MgAlC [R-3m] by r2SCAN+rVV10 => states at the Fermi level per eV per atom of its element (Al 3p) 0.025, states at the Fermi level per eV per atom of its element (C 2p) 0.018
InMnYBr$_6$ [P$\bar{3}$1c] by r2SCAN+U+rVV10 => nearest neighbours (Mn–Br) 2.70 Å, nearest neighbours (Y–Br) 2.79 Å, nearest neighbours (In–Br) 3.23 Å